Calculated properties

Q: What does r²SCAN give for amorphous silicon boron yttrium oxynitride (Si$_{0.71}$B$_{0.21}$Y$_{0.08}$O$_{0.506}$N$_{0.899}$) (remark: a learned potential made the glass)?
A: The total dielectric constant (electronic + ionic) is 7.486.

Q: What does r²SCAN give for a-Al$_{0.42}$Ti$_{0.3}$Zr$_{0.16}$La$_{0.12}$O$_{x}$ (remark: a learned potential made the glass)?
A: The total dielectric constant (electronic + ionic) is 18.118.

Task: estimate the r²SCAN result for a-Si$_{0.68}$Al$_{0.14}$Ge$_{0.12}$La$_{0.06}$O$_{x}$ (remark: a learned potential made the glass).
Answer: total dielectric constant (electronic + ionic) 5.35

Q: What does r²SCAN give for a-Ta$_{0.93}$W$_{0.07}$O$_{x}$ (remark: a learned potential made the glass)?
A: The total dielectric constant (electronic + ionic) is 19.524.

Q: What does r²SCAN give for a-Si$_{0.75}$Y$_{0.25}$O$_{x}$ (remark: a learned potential made the glass)?
A: The total dielectric constant (electronic + ionic) is 7.004.

Task: estimate the r²SCAN result for a-Ga$_{0.87}$Sn$_{0.13}$O$_{x}$ (remark: a learned potential made the glass).
Answer: total dielectric constant (electronic + ionic) 11.403

Task: estimate the r²SCAN result for amorphous Hf87Zr13 oxide (remark: a learned potential made the glass).
Answer: total dielectric constant (electronic + ionic) 19.977

Q: What does r²SCAN give for amorphous hafnium silicon zirconium oxynitride (Hf$_{0.82}$Si$_{0.13}$Zr$_{0.05}$O$_{0.918}$N$_{0.721}$) (remark: a learned potential made the glass)?
A: The total dielectric constant (electronic + ionic) is 21.835.

Task: estimate the r²SCAN result for a-Ta$_{0.7}$Sc$_{0.15}$Zr$_{0.15}$O$_{x}$ (remark: a learned potential made the glass).
Answer: total dielectric constant (electronic + ionic) 20.4

Q: What does r²SCAN give for amorphous Hf76Ti24 oxide (remark: a learned potential made the glass)?
A: The total dielectric constant (electronic + ionic) is 20.409.

Q: What does r²SCAN give for amorphous hafnium zirconium oxynitride (Hf$_{0.68}$Zr$_{0.32}$O$_{0.979}$N$_{0.68}$) (remark: a learned potential made the glass)?
A: The total dielectric constant (electronic + ionic) is 24.026.

Task: estimate the r²SCAN result for a-SiCNH (atomic ratio Si:C:N:H = 35:24:12:29, mass density 2.510 g cm⁻³) (remark: a learned potential made the glass).
Answer: total dielectric constant (electronic + ionic) 7.926

Q: What does r²SCAN give for a-Hf$_{0.65}$Al$_{0.28}$Zr$_{0.07}$O$_{x}$ (remark: a learned potential made the glass)?
A: The total dielectric constant (electronic + ionic) is 17.546.

Q: What does r²SCAN give for amorphous Ge19Se44Te37 (remark: a learned potential made the glass)?
A: The total dielectric constant (electronic + ionic) is 16.556.

Task: estimate the r²SCAN result for a-As$_{0.49}$Te$_{0.3}$Se$_{0.21}$ (remark: a learned potential made the glass).
Answer: total dielectric constant (electronic + ionic) 15.870

Q: What does r²SCAN give for a-In$_{0.75}$Si$_{0.25}$O$_{x}$ (remark: a learned potential made the glass)?
A: The total dielectric constant (electronic + ionic) is 12.257.

Q: What does r²SCAN give for a-Se$_{0.52}$Ge$_{0.38}$In$_{0.1}$ (remark: a learned potential made the glass)?
A: The total dielectric constant (electronic + ionic) is 23.482.

Q: What does r²SCAN give for a-TiSiHfO$_{x}$ (Ti:Si:Hf = 47:27:26) (remark: a learned potential made the glass)?
A: The total dielectric constant (electronic + ionic) is 13.672.

Q: What does r²SCAN give for a-Hf$_{0.56}$Y$_{0.44}$O$_{x}$ (remark: a learned potential made the glass)?
A: The total dielectric constant (electronic + ionic) is 19.646.

Q: What does r²SCAN give for amorphous Hf65Si22Y13 oxide (remark: a learned potential made the glass)?
A: The total dielectric constant (electronic + ionic) is 14.661.

Task: estimate the r²SCAN result for amorphous zinc indium tin oxide (Zn$_{0.78}$In$_{0.14}$Sn$_{0.08}$O$_{1.15}$) (remark: a learned potential made the glass).
Answer: total dielectric constant (electronic + ionic) 13.854

Q: What does r²SCAN give for amorphous Al56Sr27Si17 oxide (remark: a learned potential made the glass)?
A: The total dielectric constant (electronic + ionic) is 8.865.

Q: What does r²SCAN give for a-ZrGeHfO$_{x}$ (Zr:Ge:Hf = 44:37:19) (remark: a learned potential made the glass)?
A: The total dielectric constant (electronic + ionic) is 15.082.

Task: estimate the r²SCAN result for a-Se$_{0.55}$As$_{0.45}$ (remark: a learned potential made the glass).
Answer: total dielectric constant (electronic + ionic) 11.758